crystal; symmetry; functional; result
MgYZn2; #194; r2SCAN; "mean Bader charge on yttrium atoms 1.49 e; mean Bader charge on magnesium atoms 1.41 e; mean Bader charge on zinc atoms -1.45 e"
KNa2AlO3; Pnma; r2SCAN; "mean Bader charge on potassium atoms 0.80 e; mean Bader charge on sodium atoms 0.86 e; mean Bader charge on aluminum atoms 2.54 e; mean Bader charge on oxygen atoms -1.68 e"
MoNb2Ru; #123; r2SCAN; "mean Bader charge on niobium atoms 0.91 e; mean Bader charge on molybdenum atoms -0.49 e; mean Bader charge on ruthenium atoms -1.33 e"
AuHgNaS2; #49; r²SCAN+rVV10; "mean Bader charge on sodium atoms 0.86 e; mean Bader charge on mercury atoms 0.60 e; mean Bader charge on gold atoms -0.09 e; mean Bader charge on sulfur atoms -0.68 e"
V4W2Al3; P-1; r2SCAN; "mean Bader charge on vanadium atoms 0.34 e; mean Bader charge on tungsten atoms -1.18 e; mean Bader charge on aluminum atoms 0.33 e"
Fe2NNb4; #227; r2SCAN; "mean Bader charge on niobium atoms 0.78 e; mean Bader charge on iron atoms -0.67 e; mean Bader charge on nitrogen atoms -1.79 e"
Rb2GeOSeS; C2/m; r²SCAN+rVV10; "mean Bader charge on rubidium atoms 0.83 e; mean Bader charge on germanium atoms 1.73 e; mean Bader charge on oxygen atoms -1.30 e; mean Bader charge on selenium atoms -0.99 e; mean Bader charge on sulfur atoms -1.08 e"
Cs4ZnBi2; C2221; r²SCAN+rVV10; "mean Bader charge on cesium atoms 0.68 e; mean Bader charge on zinc atoms -0.12 e; mean Bader charge on bismuth atoms -1.30 e"
Ca2Cu5Zn5; #47; r2SCAN; "mean Bader charge on calcium atoms 1.38 e; mean Bader charge on copper atoms -0.39 e; mean Bader charge on zinc atoms -0.16 e"
ErFe4Ge2; #136; r2SCAN; "mean Bader charge on erbium atoms 1.57 e; mean Bader charge on iron atoms 0.06 e; mean Bader charge on germanium atoms -0.91 e"
ordered CaMg0.5Zn2.5; #63; r2SCAN; "mean Bader charge on calcium atoms 1.34 e; mean Bader charge on magnesium atoms 0.71 e; mean Bader charge on zinc atoms -0.68 e"
Au2La6ORu; #14; r2SCAN; "mean Bader charge on lanthanum atoms 1.19 e; mean Bader charge on ruthenium atoms -1.77 e; mean Bader charge on gold atoms -1.96 e; mean Bader charge on oxygen atoms -1.47 e"
Ag3F7Po; #8; r2SCAN; "mean Bader charge on silver atoms 0.79 e; mean Bader charge on polonium atoms 2.79 e; mean Bader charge on fluorine atoms -0.74 e"
Ca10O25V6; #147; r2SCAN; "mean Bader charge on calcium atoms 1.63 e; mean Bader charge on vanadium atoms 2.23 e; mean Bader charge on oxygen atoms -1.19 e"
Cs2O19Si8Zn2; #5; r2SCAN; "mean Bader charge on cesium atoms 0.88 e; mean Bader charge on zinc atoms 1.36 e; mean Bader charge on silicon atoms 3.35 e; mean Bader charge on oxygen atoms -1.65 e"
SrAcCrO4; I4mm; r²SCAN+U; "mean Bader charge on strontium atoms 1.58 e; mean Bader charge on chromium atoms 1.83 e; mean Bader charge on actinium atoms 2.22 e; mean Bader charge on oxygen atoms -1.41 e"
AlCuF6Fr; #74; r2SCAN; "mean Bader charge on francium atoms 0.96 e; mean Bader charge on copper atoms 1.46 e; mean Bader charge on aluminum atoms 2.64 e; mean Bader charge on fluorine atoms -0.84 e"
AlIr3Sc2; #194; r2SCAN; "mean Bader charge on scandium atoms 1.62 e; mean Bader charge on iridium atoms -1.76 e; mean Bader charge on aluminum atoms 2.04 e"
B6Sc2Zn; #55; r2SCAN; "mean Bader charge on scandium atoms 1.64 e; mean Bader charge on zinc atoms 0.57 e; mean Bader charge on boron atoms -0.64 e"
LaNi2Sn; #51; r2SCAN; "mean Bader charge on lanthanum atoms 1.39 e; mean Bader charge on nickel atoms -0.43 e; mean Bader charge on tin atoms -0.53 e"
C4Ca2Co5; #69; r2SCAN; "mean Bader charge on calcium atoms 1.33 e; mean Bader charge on cobalt atoms 0.37 e; mean Bader charge on carbon atoms -1.13 e"
LaN5Si3; #19; r2SCAN; "mean Bader charge on lanthanum atoms 2.07 e; mean Bader charge on silicon atoms 3.19 e; mean Bader charge on nitrogen atoms -2.33 e"
C11H15Cl2NO2; #4; r²SCAN+rVV10; "mean Bader charge on carbon atoms 0.18 e; mean Bader charge on hydrogen atoms 0.18 e; mean Bader charge on oxygen atoms -1.24 e; mean Bader charge on nitrogen atoms -1.13 e; mean Bader charge on chlorine atoms -0.51 e"
Ca3La2Y2; Cmmm; r2SCAN; "mean Bader charge on calcium atoms 0.77 e; mean Bader charge on lanthanum atoms -0.50 e; mean Bader charge on yttrium atoms -0.66 e"